Simulation summary

Formula & Symmetry & Method & Energy above hull (E$_{hull}$) [meV atom⁻¹] & Cohesion energy [eV per atom] & DOS at the Fermi level [per eV per atom] & Unenhanced Sommerfeld coefficient γ [mJ/(mol K²)] & ρ [g/cm³] \\
\hline
CsSe$_{2}$ & C2/c & r2SCAN+rVV10 & 10 & 2.91 & 0.06 & 0.39 & 4.58 \\